CsSiB3O7 (Pna21) by r²SCAN -> bulk-to-shear modulus ratio 1.54, speed of sound (longitudinal) 4.31 km s⁻¹, sound velocity v_T (shear mode) 2.54 km s⁻¹, average elastic wave velocity v_m 2.82 km s⁻¹, θ_D 352 K, glass limit of κ_lat 0.92 W/(m K)
Y5SiSe4 (I4/m) by r²SCAN (remark: metallic, and in good metals electrons carry most of the heat) -> bulk-to-shear modulus ratio 1.66, speed of sound (longitudinal) 5.13 km s⁻¹, sound velocity v_T (shear mode) 2.97 km s⁻¹, average elastic wave velocity v_m 3.29 km s⁻¹, θ_D 339 K, glass limit of κ_lat 0.73 W/(m K)
YMgGaGe2 (P3m1) by r²SCAN -> partial DOS of Y 4d states at E_F per eV and Y atom 0.25, partial DOS of Ga 4s states at E_F per eV and Ga atom 0.041, partial DOS of Ga 4p states at E_F per eV and Ga atom 0.042, partial DOS of Ge 4s states at E_F per eV and Ge atom 0.009, partial DOS of Ge 4p states at E_F per eV and Ge atom 0.093
SrHfP2O8 (C2/m), As substituting for P, 1 in 6 by MS1 (remark: doubtful: it includes the strain energy of another functional's geometry) -> substitutional energy 4.16 eV
LiAcTh2N4 (Cmcm) by r2SCAN shifted to the HSE06 gap + spin-orbit coupling -> long-wavelength refractive index 2.62, ε_∞ 6.88, refractive index at a wavelength of 589 nm 2.84, zero-frequency electronic birefringence Δn(0) 0.149, refractive-index anisotropy at 589 nm 0.248, optical absorption edge at 1 μm⁻¹ (direct transitions only) 2.01 eV
Hf2CuAs (P21/m) by r²SCAN -> avg. Bader vol. (Hf) 15.2 Å³, avg. Bader vol. (Cu) 17.5 Å³, avg. Bader vol. (As) 21.6 Å³
Mg4YAu5 (P4/mmm), Zn substituting for Au (site 1 of 3), 1 in 20 by r²SCAN (remark: doubtful: the k-mesh, or the interpolation on it, may be too coarse) -> unit-cell parameter a 3.337 Å, c 16.69 Å
Ba4SnP4 (P4_2/nmc) by r2SCAN+rVV10 -> nearest-neighbour Sn–P distance 2.54 Å, nearest-neighbour Ba–P distance 3.24 Å
CaYCuTe2Se (Cmcm) by HSE06 + spin-orbit coupling -> Seebeck coefficient α at 600 K without doping 22 μV/K, Seebeck coefficient α at 900 K without doping -27 μV/K
Ca3IrZn2 (Pnma) by r²SCAN -> average Bader charge of Ca 1.31 e, average Bader charge of Ir -1.98 e, average Bader charge of Zn -0.98 e
Sc6InAs2Se3 (C2/m) by r²SCAN -> n(As 4s) per atom summed over filled states 1.6, barycentre of the filled part of the As 4s band referenced to the Fermi energy -11.52 eV, n(As 4p) per atom summed over filled states 4.1, barycentre of the filled part of the As 4p band referenced to the Fermi energy -3.37 eV, n(Se 4p) per atom summed over filled states 4.8, barycentre of the filled part of the Se 4p band referenced to the Fermi energy -4.78 eV
Ca2GeO4 (Pnma), Sb on Ge's site by r2SCAN with HSE06 band edges -> zero-phonon line for hole capture in charge state 0 3.41 eV, reorganization energy for hole capture by the q = 0 defect 1.67 eV, ⟨ħω⟩ (h⁺ capture, initial q = 0) 54 meV, Huang–Rhys factor S (lower bound, hole capture, q = 0) 30.8, free-to-bound emission peak (radiative hole capture, initial q = 0) 1.73 eV
C15H18Cl2S2 (C2/c) by r2SCAN+rVV10 -> calculated E_g (direct) 3.63 eV
VRuRh6 (P4/mmm) by r²SCAN -> size of the Ru NMR quadrupolar coupling C_Q 11.2 MHz, highest nuclear quadrupole resonance frequency of ruthenium 3.37 MHz
V2W3O12 (Pbcn) by AM05 -> DOS near E_F (about ±0.4 eV) 0.356 states/eV per atom, spin polarization P close to the Fermi level 99.33 %, maximum local spin moment 1.685 Bohr magnetons
PaP2O7 (P2_12_12_1) by r²SCAN -> ΔE_hull 0.0 meV/atom, cohesive energy 6.16 eV/atom, crystal density 3.94 g cm⁻³, DFT+SOC formation energy -2.859 eV/atom